weberite-type La3O7Ta / the study of doping limits (r2SCAN, against HSE06's band edges) / p-type Fermi level limit above E_v 1.37 eV
orthorhombic zinc germanium nitride (space group Pna2_1, #33) / the study of doping limits (r2SCAN, against HSE06's band edges) / p-type Fermi level limit above E_v 1.22 eV / n-type pinning energy below the CBM -0.03 eV
hexagonal antiperovskite Ba3SbN (space group P63/mmc) / the study of doping limits (r2SCAN, against HSE06's band edges) / p-type Fermi level limit above E_v 0.28 eV / n-type pinning energy below the CBM -0.30 eV
chalcopyrite silver indium sulfide (space group I-42d, #122) / the study of doping limits (r2SCAN, against HSE06's band edges) / p-type Fermi level limit above E_v 0.08 eV / n-type pinning energy below the CBM -0.19 eV